Simulation summary

cubic sodium niobate (Pm-3m) | r²SCAN | conventional cell volume 61.46 Å³ | number of formula units Z 1
Ta2W4C3N3 (P3m1) | HSE | volume of the conventional unit cell (Z = 1) 125.4 Å³
triclinic MoWGe₂Si₂ (P1) | GGA-PBE | conventional cell volume 87.09 Å³ | number of formula units Z 1 | volume per atom 14.51 Å³
La5Se4S (I4/mmm) | GGA-PBEsol | cell volume V 534.4 Å³ | number of formula units Z 2
MgLu2TiO6 (P21/c) | SevenNet-l3i5 (machine-learned potential) | unit cell volume (20 atoms) 222.5 Å³
HfTaPtZn (P4mm) | GGA-PBEsol | volume of the unit cell (Z = 1) 67.21 Å³ | volume per atom 16.80 Å³
Ta3Mo (P2/m) | CHGNet 0.3.0 (machine-learned potential) | unit-cell volume (Z = 1) 70.50 Å³
trigonal ZnCdO₂ (P3m1) | DFT-LDA | unit cell volume 54.04 Å³ | number of formula units Z 1
monoclinic VMoAs₃ (C2/m) | GGA-PBE | volume of the conventional unit cell 340.8 Å³ | number of atoms in the cell 20 | volume per atom 17.04 Å³
triclinic Ce₆Si₄S₁₇ (P-1) | revPBE+D3 | cell volume 1209 Å³ | number of formula units Z 2
Cu3AuI4 (P-43m) | N12 | cell volume 229.3 Å³ | number of atoms in the cell 8
hexagonal ScCsCl₃ (P6₃/mmc) | r²SCAN+rVV10 | unit cell volume 277.5 Å³ | number of atoms in the cell 10